DFT results

- monoclinic BiCd₂SbO₆ (P2₁, No. 4): DFT (r2SCAN) volume of the conventional unit cell (20 atoms) 266.4 Å³
- AcBeGe (P63/mmc): r2SCAN+rVV10 volume of the unit cell (6 atoms) 136.1 Å³
- GaCrGeS5 (P1): r2SCAN+rVV10 cell volume V 996.5 Å³, number of formula units Z 6
- zinc-blende ZnSe (F4̄3m, No. 216): PET-OMat-S+D3(BJ) (machine-learned potential) unit cell volume (8 atoms) 181.4 Å³
- trigonal HgAsP (P3m1, No. 156): optB86b-vdW volume of the conventional unit cell (Z = 1) 75.90 Å³, volume per atom 25.30 Å³
- tetragonal Cs₂BaCl₂Br₂ (I4/mmm, No. 139): DFT (r2SCAN) unit-cell volume (Z = 2) 650.0 Å³
- monoclinic NiCo₂Nb₄Se₁₂ (C2/m, No. 12): r2SCAN+rVV10 cell volume (Z = 2) 799.1 Å³
- EuCd (R-3m): MACE-MPA-0 (machine-learned potential) (remark: doubtful: it relaxed to a cell whose proportions differ from the given one's by over 8%) volume of the unit cell (hexagonal axes, 6 atoms) 204.9 Å³
- monoclinic Ba₃Tb₄O₉ (P2₁, No. 4): DFT (r2SCAN) volume of the unit cell 553.9 Å³, number of formula units Z 2
- Pb3SnS4 (Pm-3m): r2SCAN+rVV10 unit-cell volume (8 atoms) 206.0 Å³, volume per atom 25.75 Å³
- Hg3S2Se (P3m1): PET-OMat-S (machine-learned potential) unit cell volume 169.4 Å³, number of atoms in the cell 6
- gamma-Ni₂SiO₄: r2SCAN+U unit cell volume (Z = 8) 523.0 Å³
- FeSi-type RuGe: LAK unit cell volume (Z = 4) 119.0 Å³
- hexagonal InNbN₂ (P6₃/mmc, No. 194): DFT (r2SCAN) volume of the unit cell (Z = 2) 92.32 Å³, volume per atom 11.54 Å³
- YRuVO6 (P-1): DFT (r2SCAN) cell volume 216.5 Å³, number of atoms in the cell 18, volume per atom 12.03 Å³
- tetragonal Sc₃IrZn₂ (P4/mmm, No. 123): PET-OMat-S (machine-learned potential) cell volume V (Z = 1) 108.5 Å³